- rhombohedral Al<sub>2</sub>O<sub>3</sub> (0001) with a trigonal Nd<sub>2</sub>O<sub>2</sub>Se (0001) overlayer: r²SCAN+rVV10 with HSE06 band edges (remark: 4f levels left out) valence-band edge of Nd<sub>2</sub>O<sub>2</sub>Se above that of Al<sub>2</sub>O<sub>3</sub> 1.82 eV, conduction-band edge of Nd<sub>2</sub>O<sub>2</sub>Se above that of Al<sub>2</sub>O<sub>3</sub> -3.40 eV
- Ni<sub>3</sub>CoSe<sub>4</sub> [P-43m], -1.5% (110) biaxial strain, out-of-plane dimension fixed: r2SCAN meta-GGA D(E) averaged from about 0.2 eV below to about 0.2 eV above E<sub>F</sub> 0.616 states/eV per atom, spin polarisation near the Fermi level 48.65 %, largest atomic spin magnetic moment 1.629 Bohr magnetons, m<sub>L</sub> (most magnetic element) 0.063 Bohr magnetons, strain energy 3.309 meV per atom, average in-plane stress (tensile positive) -1.942 GPa
- Y<sub>2</sub>CaO<sub>4</sub> [Cmcm], O interstitial (O<sub>i</sub>): r²SCAN with HSE06 band edges spectral width of the emission at T = 300 K (h⁺ capture, initial q = -2) 0.66 eV
- In<sub>2</sub>Pd<sub>3</sub>Sr<sub>2</sub> [C2/m]: r2SCAN meta-GGA elastic tensor component C<sub>11</sub> 76.4 GPa, elastic tensor component C<sub>12</sub> 52.5 GPa, elastic tensor component C<sub>13</sub> 44.0 GPa, elastic tensor component C<sub>22</sub> 75.0 GPa, elastic tensor component C<sub>23</sub> 56.9 GPa, elastic tensor component C<sub>33</sub> 94.0 GPa